Simulation summary

r2SCAN meta-GGA predicts that Be2Al2O5 [Cmc21] has a net moment of 0.00 μB per formula unit.
r2SCANh predicts that AgPdO3 [Cmmm] (remark: the magnetic order is undecided) has a net moment of 0.57 μB per formula unit.
DFT (PBEsol) predicts that Fe3 Pb1 [No. 194] (remark: another spin order may be lower) has a net moment of 7.09 μB per formula unit.
r2SCAN meta-GGA predicts that Sc2ON [R-3m] has a net moment of 0.00 μB per formula unit.
r2SCAN meta-GGA gives Mo3Fe2 [P4/m] a net moment of 0.00 μB per formula unit.
r2SCAN+U predicts that Al1 F6 Li1 Mn1 [No. 163] has a net moment of 0.00 μB per formula unit.
DFT (PBE) predicts that Mn4Co8Ga3Ge [R-3m] has a net moment of 17.26 μB per formula unit.
MS0 predicts that Fe2 In1 Ti1 [No. 123] (remark: doubtful) has a net moment of 3.23 μB per formula unit.
r2SCAN meta-GGA predicts that Cl3 Li1 Ra1 [No. 167] has a net moment of 0.00 μB per formula unit.
DFT (PBE) gives Sr2YCo13B2 [P6/mmm] (remark: another spin order may be lower) a net moment of 15.71 μB per formula unit.
r2SCAN+rVV10 gives H2 O5 Si2 [No. 4] a net moment of 0.00 μB per formula unit.
r2SCAN meta-GGA predicts that B11 C1 Rb2 [No. 99] has a net moment of 0.00 μB per formula unit.
r2SCAN+rVV10 gives Sc2InSe [P4/nmm] a net moment of 0.00 μB per formula unit.
r2SCAN+rVV10 predicts that Bi1 K2 Se3 Tl1 [No. 198] has a net moment of 0.00 μB per formula unit.
r2SCAN meta-GGA gives Sr2IO6 [P4/mnc] a net moment of 1.00 μB per formula unit.
optB88-vdW gives cubic Laves phase HfCo₂ a net moment of 0.54 μB per formula unit.